First-principles data

According to r2SCAN+U, PtMnO4 (space group P21/c) has an electron effective mass m* of 1.00 m_0.

According to r2SCAN meta-GGA, Na4OsO5 (space group I4) has an electron effective mass m* of 5.00 m_0.

According to r2SCAN meta-GGA, BaB2O4 (space group Pbcn) has an electron effective mass m* of 0.54 m_0.

At the DFT-LDA level, YBrClI (space group P-1) (uniaxial strain ε = -0.5% along [010]) (remark: doubtful) shows an electron effective mass m* of 1.28 m_0.

According to rVV10, ordered ZrS1.5Se0.5 (space group Pmn21) has an electron effective mass m* of 0.70 m_0.

According to r2SCAN+U, SrFeRhO6 (space group P312) has an electron effective mass m* of 13.00 m_0.

According to DFT (PBEsol), Sc3B2N5 (space group I-4m2) has an electron effective mass m* of 0.66 m_0.

At the DFT (PBEsol) level, Zn5MgS4Se2 (space group P3m1) shows an electron effective mass m* of 0.16 m_0.

At the r2SCAN+U level, Fr2MoF6 (space group I4/mmm) shows an electron effective mass m* of 21.00 m_0.

According to DFT (PBEsol), ZnSrC2N4 (space group Cmcm) has an electron effective mass m* of 1.10 m_0.

At the DFT-LDA level, HgRbCsGeSe4 (space group I-4) shows an electron effective mass m* of 0.26 m_0.

According to DFT (PBEsol), MoRb2OBr5 (space group I4mm) (remark: doubtful) has an electron effective mass m* of 1.26 m_0.

According to r2SCAN+U, Cs3CrF6 (space group C2/m) has an electron effective mass m* of 5.70 m_0.

At the rMS-RPBEl level, SnSiO4 (space group Pnc2) shows an electron effective mass m* of 0.26 m_0.

According to r2SCAN+U+rVV10, SnFe2Cl8 (space group C2/m) has an electron effective mass m* of 11.00 m_0.

According to HSE06 hybrid DFT, ZrK2Cl2I4 (space group C2/m) (remark: doubtful) has an electron effective mass m* of 1.28 m_0.

At the DFT (PBEsol) level, InKO2 (space group P63/mmc) shows an electron effective mass m* of 0.30 m_0.

According to r2SCAN+rVV10, FrAcS2 (space group R-3m) has an electron effective mass m* of 0.53 m_0.

At the r2SCAN meta-GGA level, MoScLaO6 (space group P312) shows an electron effective mass m* of 3.40 m_0.

At the r2SCAN+rVV10 level, TeSe2 (space group P1) shows an electron effective mass m* of 0.21 m_0.

According to r2SCAN+rVV10, SrPa2Se6 (space group P-31m) has an electron effective mass m* of 11.00 m_0.

According to DFT (PBEsol), Al4CO4 (space group Cmc21) (+1% equibiaxial strain in (001)) has an electron effective mass m* of 0.38 m_0.

At the r2SCAN+U level, NiKAsF6 (space group P3) shows an electron effective mass m* of 14.00 m_0.

At the DFT (PBEsol) level, InSc2YN4 (space group Pmmm) shows an electron effective mass m* of 0.27 m_0.

According to r2SCAN meta-GGA, AuBa2P (space group Fm-3m) has an electron effective mass m* of 0.17 m_0.

According to r2SCAN meta-GGA, ScAlIrO6 (space group P-31c) has an electron effective mass m* of 7.70 m_0.

According to r2SCAN meta-GGA, Ca(SCN)2 (space group C2/c) has an electron effective mass m* of 1.90 m_0.

At the r2SCAN+D3(BJ) level, Kr (space group Fm-3m) (at p = 6 GPa) shows an electron effective mass m* of 0.36 m_0. Measurements on Kr (solid, Fm-3m) at ambient pressure find an electron mass of 0.5 m_e (from Wannier series of methyl iodide impurity, impurity absorption spectra).

At the r2SCAN+U level, MoCdCsF6 (space group Imma) shows an electron effective mass m* of 0.60 m_0.

At the v2-sregTM level, Li5InO4 (space group C2/m) shows an electron effective mass m* of 0.52 m_0.

At the r2SCAN+rVV10 level, Nb9AsO25 (space group P4/n) (uniaxial strain ε = -1.5% along [110]) (remark: doubtful) shows an electron effective mass m* of 0.99 m_0.

At the r2SCAN meta-GGA level, Cd2MgAs2 (space group P-3m1) shows an electron effective mass m* of 0.17 m_0.